DFT results

According to DFT (PBEsol), Ba5P4 (#64) has a volume of the conventional unit cell of 1126 Å³ and a number of atoms in the cell of 36.

At the r2SCAN+rVV10 level, Ca2CdI6 (C2/m) shows a volume of the conventional unit cell (Z = 2) of 698.6 Å³.

At the PW91 level, Al3As2Sb (I-4m2) shows a volume of the conventional unit cell of 306.4 Å³ and a number of formula units Z of 2.

At the rev-vdW-DF2 level, Sn4S5Te3 (P3m1) shows a volume of the conventional unit cell of 313.6 Å³, a number of formula units Z of 1 and a volume per atom of 26.13 Å³.